## C3H7N3O3S (P2_1/c, monoclinic)
r²SCAN+rVV10 results
conduction-band effective mass: 10.00 m0

## HfFeAl (Amm2, orthorhombic)
DFT-r2SCAN results
E_f: -0.39 eV per atom

## AgZn2F5 (Cmcm, orthorhombic)
DFT-r2SCAN results
mean Bader effective charge Q_B of Ag: 0.80 e
mean Bader effective charge Q_B of Zn: 1.52 e
mean Bader effective charge Q_B of F: -0.77 e

## Ag2Cu(SeO3)2 (C2/m, monoclinic)
r²SCAN+U+rVV10 results
net magnetization: 0.072 T

## P4/nmm Bi2OS2(001) on Pm-3m KMgH3(100)
r²SCAN+rVV10 with HSE06 band edges results
ΔE_v (film relative to the substrate): 0.0177 eV
ΔE_c (film relative to the substrate): -2.66 eV

## Ag3Sc3SnSe8 (R-3m, rhombohedral)
DFT-r2SCAN results
Bader volume averaged over Ag sites: 19.6 Å3
Bader volume averaged over Sc sites: 10.9 Å3
Bader volume averaged over Sn sites: 16.6 Å3
Bader volume averaged over Se sites: 30.3 Å3

## Er2SiO4S (Cmce, orthorhombic)
r²SCAN shifted to the HSE06 gap results
remark: 4f levels left out
optical absorption edge at 1 μm⁻¹ (direct transitions only): 4.25 eV
theoretical offset of the absorption onset above the band gap: 0.41 eV
optical absorption edge at 10 μm⁻¹ (direct transitions only): 4.84 eV
linear absorption coefficient (direct transitions, 589 nm): 0.00 per μm
ideal solar cell efficiency η (thickness L = 0.5 μm, direct absorption): 0.0 %

## eta-carbide Mo4Co2C
DFT-r2SCAN results
first-neighbor distance r(Mo–C): 2.12 Å
first-neighbor distance r(Mo–Co): 2.42 Å

## Fr2TlVF6 (R-3m)
r²SCAN+U results
magnitude of the V quadrupole coupling constant: 10.6 MHz
highest pure quadrupole resonance frequency of vanadium: 2.27 MHz
principal component of the electric field gradient at the fluorine site: 6.11 ×10²¹ V/m²
η_Q(F): 0.31

## CoSi(110)–Sb(0001) interface
r²SCAN+rVV10 results
ideal work of separation: 0.79 J/m^2
work of adhesion (limited to the metal's work of cohesion): 0.60 J/m^2
wetting angle θ: 0 deg
interfacial spacing d: 1.87 Å

## La2HfO5 (C2/c), (311) surface
DFT-r2SCAN results
surface IP: 5.97 eV

## Mg3Rh2Au (P4/mmm, tetragonal)
DFT-r2SCAN results
electronic density of states at the Fermi level N(E_F): 0.31 per eV per atom

## Cu2CdGeTe2Se2 (C2)
r²SCAN+rVV10 results
principal component of the electric field gradient at the germanium site: -1.52 ×10²¹ V/m²
η_Q(Ge): 0.52
magnitude of the Ge quadrupole coupling constant: 7.19 MHz
highest pure quadrupole resonance frequency of germanium: 1.17 MHz
principal component of the electric field gradient at the tellurium site: 43.7 ×10²¹ V/m²
η_Q(Te): 0.28

## fcc Al(100) on top of cubic RbCaF3(100)
r²SCAN+rVV10 results
remark: this method failed a lab check: work of separation
ideal work of separation: 0.482 J/m^2

## zirconium nitride chloride (R-3m, rhombohedral)
r²SCAN+rVV10 results
m_n* parallel to the (001) plane: 0.54 m0

## CaRuIrP2 (I-4m2, tetragonal)
DFT-r2SCAN results
real relative permittivity (n² − k²) at 633 nm: 5.8
imaginary part of the dielectric constant at a wavelength of 633 nm: 18